{"compound": "Ti2TaMoC3", "space_group": "P1", "method": "HSE12", "remark": "doubtful: it includes the strain energy of another functional's geometry", "energy per atom referenced to the P-1-ordered phase with 80% unlike pairs [meV per atom]": -13.13}